| compound | symmetry | functional | DOS mass of electrons m$_{de}$ from G0W0 quasiparticle bands [m0] |
|---|---|---|---|
| ordered ZnTe$_{0.8}$Se$_{0.2}$ | P3m1 | G₀W₀@r2SCAN, with spin-orbit coupling where it matters, at 300 K | 0.23 |